With HSE06 hybrid DFT, we obtain for Mn2AlCr3S8 [R-3m, rhombohedral] a calculated band gap of 2.32 eV.
Calculations on SrSi7N10 [Pc, monoclinic] (temperature: 300 K) with r2SCAN meta-GGA yield a median MFP of heat-carrying phonons of 5.1 nm, a median group speed of heat-conducting phonon modes of 2.3 km/s and a median phonon lifetime (heat-carrying modes) of 2.4 ps.
Calculations on Ba3Mn2S7 [I4/mmm] with HSE06 hybrid DFT yield a calculated band gap of 0.00 eV.
With r2SCAN+U, we obtain for Cs4In3PuBr12 [Im-3m] an electron occupation of the 5p subshell per cesium atom of 6.0, an occupied Cs 5p band centre relative to E_F of -9.38 eV, an electron occupation of the 5s subshell per indium atom of 1.5, an occupied In 5s band centre relative to E_F of -4.15 eV, an electron occupation of the 5p subshell per indium atom of 1.2 and an electron occupation of the 6d subshell per plutonium atom of 2.0.
With r2SCAN meta-GGA, we obtain for Zr6NiAs2 [P-62m, hexagonal] a C11 of 222 GPa, a C12 of 85.5 GPa, a C13 of 89.6 GPa, a C33 of 197 GPa and a C44 of 83.4 GPa.
With r2SCAN meta-GGA, we obtain for BaGd2O4 [Fd-3m, cubic] an electron occupation of the 5p subshell per barium atom of 5.9, a barycentre of the filled part of the Ba 5p band referenced to the valence band edge E_v of -10.62 eV, an electron occupation of the 5d subshell per gadolinium atom of 1.2, a barycentre of the filled part of the Gd 5d band referenced to the valence band edge E_v of -2.11 eV, an electron occupation of the 4f subshell per gadolinium atom of 7.1 and a barycentre of the filled part of the Gd 4f band referenced to the valence band edge E_v of -2.25 eV.
Calculations on Ti6InSi [P-6m2] with r2SCAN meta-GGA yield a heat of formation of -0.30 eV atom⁻¹.
With r2SCAN+rVV10, we obtain for SrCa2F [Fd-3m, cubic] an imaginary part of the dielectric constant due to interband transitions at 0.5 eV of 109, an imaginary part of the dielectric constant due to interband transitions at 0.75 eV of 24, an imaginary part of the dielectric constant due to interband transitions at 1 eV of 8.0, an imaginary part of the dielectric constant due to interband transitions at 1.25 eV of 4.0, an imaginary part of the dielectric constant due to interband transitions at 1.5 eV of 3.8 and an imaginary part of the dielectric constant due to interband transitions at 2 eV of 4.5.